Gd3Fe3Pb4 (I-43d, no. 220) / PBE+U (remark: another spin order may be lower) / total magnetic moment 15.15 μB per formula unit
TbCuSi2 (Cmcm) / r²SCAN (remark: 4f moments left out) / magnetic moment per formula unit 0.00 μB
Fe2Co13 (C2/m) / r²SCAN / magnetic moment 30.54 μB per formula unit
MnAu2Ga (Fm-3m, no. 225) / r²SCAN (remark: another spin order may be lower) / magnetic moment per formula unit 4.28 μB
Mn4CoAl5 (P4/mmm, no. 123) / r²SCAN (remark: other calculations of this phase find no net moment) / total magnetic moment 10.01 μB per formula unit
La3SiN (Pnma) / GGA-PBEsol / magnetic moment 0.00 μB/formula unit
Ba4NI4F (Pnnm, no. 58) / r2SCAN+rVV10 / magnetic moment 0.00 μB/formula unit
RbRh8Al6Te2 (P4/mmm, no. 123) / r²SCAN / net moment per formula unit 0.00 μB
PrThPd6 (Fm-3m) / r²SCAN (remark: 4f moments left out) / magnetic moment per formula unit 0.00 μB
alpha-CoV2O6 (C2/m) / r2SCAN+U / net magnetic moment 0.00 μB/formula unit
VOTe (Cmmm, no. 65) / r²SCAN (remark: another spin order may be lower) / magnetic moment 1.49 μB/formula unit
La2SnO5 (P-3m1, no. 164) / r2SCAN+rVV10 / magnetic moment 0.00 μB/formula unit
B2O2S (P21) / r2SCAN+rVV10 / net moment per formula unit 0.00 μB
MgMn7O12 (R-3, no. 148) / r²SCAN (remark: another spin order may be lower) / net magnetisation per formula unit 26.98 Bohr magnetons
CrMnPd6 (P4/mmm) / GGA-PBEsol (remark: other calculations of this phase find no net moment) / net moment 6.62 μB/formula unit
MnGa4 (Im-3m, no. 229) / rVV10 / magnetic moment per formula unit 0.00 μB
Lu3ScPb2Te2 (P4/mmm, no. 123) / r²SCAN / net moment 0.00 μB/formula unit
Eu2BiSb2 (Immm, no. 71) / r²SCAN (remark: another spin order may be lower) / net magnetic moment 13.65 μB/formula unit
PdCo2 (P-6m2, no. 187) / GGA-PBE (remark: another spin order may be lower) / net moment per formula unit 3.80 μB
ZnAuF5 (P-1, no. 2) / r²SCAN / magnetic moment 0.00 μB per formula unit
perovskite SmTaON2 / GGA-PBE (remark: 4f moments left out) / magnetic moment per formula unit 0.00 μB
HfCuSi (I4/mmm) / r²SCAN / magnetic moment 0.00 μB per formula unit
BaO3 (P-421m, no. 113) / HSE / net magnetisation 0.00 μB per formula unit
Fe2CoMn (P4/mmm, no. 123) / GGA-PBEsol (remark: other calculations of this phase find no net moment) / total spin moment 0.53 μB per formula unit
Zr2N3H2 (R-3m, no. 166) / r2SCAN+D4 / net moment 0.00 μB/formula unit
Gd3RuIr (P63/m, no. 176) / PBE+U (remark: another spin order may be lower) / net magnetisation per formula unit 21.9 Bohr magnetons
GdCuO3 (R-3c, no. 167) / GGA-PBEsol (remark: other calculations of this phase find no net moment) / net moment 6.97 μB/formula unit
WSb2F (P-1, no. 2) / r2SCAN+rVV10 / total magnetic moment per formula unit 0.00 μB
Ir4TeS5 (P21212, no. 18) / r2SCAN+D4 / net magnetic moment 0.00 μB per formula unit
inverse spinel NiAl2O4 (Imma, no. 74) / r2SCAN+U / total spin moment per formula unit 0.00 μB
LiBaNbO4 (I-4, no. 82) / GGA-PBE / magnetic moment 0.00 μB per formula unit
LiAgAl2Se4 (I-4, no. 82) / r²SCAN / net magnetisation 0.00 μB per formula unit